Calculated properties

BEEF-vdW run on AgCu4In [F-43m] finished: volume of the conventional unit cell (Z = 4) = 364.1 Å³, volume per atom = 15.17 Å³
DFT (PBEsol) run on V₅Nb [No. 164] finished: volume of the conventional unit cell = 82.45 Å³, number of atoms in the cell = 6
r2SCAN meta-GGA run on L10 IrTa finished: volume of the conventional unit cell = 31.68 Å³, number of atoms in the cell = 2
r2SCAN+D4 run on Ge₂Te₃ [No. 166] finished: volume of the conventional unit cell (hexagonal axes, Z = 3) = 416.6 Å³, volume per atom = 27.77 Å³
HSE06 hybrid DFT run on TiBa₂GeO₆ [No. 225] finished: volume of the conventional unit cell = 487.6 Å³, number of formula units Z = 4
r2SCAN meta-GGA run on Mg₅Y₃ [No. 65] finished: volume of the conventional unit cell (Z = 2) = 423.8 Å³, volume per atom = 26.49 Å³
DFT (PBEsol) run on ScInN₂ [No. 164] finished: volume of the conventional unit cell = 111.4 Å³, number of formula units Z = 2, volume per atom = 13.93 Å³
HSEsol run on PdCs₂Br₅ [No. 123] finished: volume of the conventional unit cell = 595.5 Å³, number of atoms in the cell = 16
PET-MAD-S 1.6 (machine-learned potential) run on titanium(IV) oxide-II [No. 60] finished: volume of the conventional unit cell = 122.7 Å³, number of formula units Z = 4
r2SCAN meta-GGA run on ZnAuRhSc [No. 119] finished: volume of the conventional unit cell (8 atoms) = 126.8 Å³
r2SCAN+U run on Co₂F₇ [No. 2] finished: volume of the conventional unit cell = 218.0 Å³, number of atoms in the cell = 18
r2SCAN meta-GGA run on AgYMg₂ [No. 216] finished: volume of the conventional unit cell (16 atoms) = 355.9 Å³
DFT (PBEsol) run on Ti2Mo [P4/mmm] finished: volume of the conventional unit cell = 94.72 Å³, number of formula units Z = 2, volume per atom = 15.79 Å³
r2SCAN meta-GGA run on Ti3C2Si [P63/mmc] finished: volume of the conventional unit cell (12 atoms) = 144.1 Å³, volume per atom = 12.01 Å³
r2SCAN meta-GGA run on BaB₄S₇ [No. 31] finished: volume of the conventional unit cell (24 atoms) = 402.0 Å³, volume per atom = 16.75 Å³
r2SCAN-L run on Al₃Pt₂W₂Ti [No. 99] finished: volume of the conventional unit cell (8 atoms) = 122.1 Å³
HSE06 hybrid DFT run on CSi₇ [No. 8] finished: volume of the conventional unit cell = 275.8 Å³, number of formula units Z = 2
DFT (PBEsol) run on disilver dichromate [No. 12] finished: volume of the conventional unit cell = 309.4 Å³, number of atoms in the cell = 22, volume per atom = 14.06 Å³
r2SCAN+rVV10 run on KNbV2O8 [Cmcm] finished: volume of the conventional unit cell = 637.9 Å³, number of atoms in the cell = 48
DFT-LDA run on ordered PbS₀.₂₅Se₀.₇₅ [No. 25] finished: volume of the conventional unit cell = 215.1 Å³, number of atoms in the cell = 8
PET-OMat-S (machine-learned potential) run on Cd4Te2SSe [Cm] finished: volume of the conventional unit cell = 511.9 Å³, number of atoms in the cell = 16
r2SCAN meta-GGA run on Cd3SiGe2N6 [C2/m] finished: volume of the conventional unit cell = 256.7 Å³, number of formula units Z = 2
PET-OMat-S (machine-learned potential) run on ZnPbTe₂ [No. 160] finished: volume of the conventional unit cell (hexagonal axes, Z = 3) = 454.1 Å³
r2SCAN+SOC run on SnCu₂ [No. 164] finished: volume of the conventional unit cell (Z = 2) = 93.54 Å³
r2SCAN+rVV10 run on Cs3PbBi2 [Ibam] finished: volume of the conventional unit cell (24 atoms) = 1204 Å³
DFT (PBEsol) run on Zn₃Be₃Se₃Te₂S [No. 157] finished: volume of the conventional unit cell = 249.6 Å³, number of atoms in the cell = 12, volume per atom = 20.80 Å³
MACE-MPA-0 (machine-learned potential) run on SnO2 [P6422] finished: volume of the conventional unit cell (9 atoms) = 206.6 Å³
DFT (PBEsol) run on Sn₂CGe [No. 186] finished: volume of the conventional unit cell (8 atoms) = 174.0 Å³
r2SCAN meta-GGA run on TaHfC₂ [No. 123] finished: volume of the conventional unit cell (Z = 1) = 46.86 Å³
rev-vdW-DF2 run on InAlGa₂TeSeS₂ [No. 8] finished: volume of the conventional unit cell = 833.3 Å³, number of formula units Z = 4, volume per atom = 26.04 Å³
rVV10 run on HfIn2 [P4/mmm] finished: volume of the conventional unit cell (Z = 1) = 73.00 Å³
PET-OMAD-S (machine-learned potential) run on W₂VNb [No. 225] finished: volume of the conventional unit cell (Z = 4) = 246.6 Å³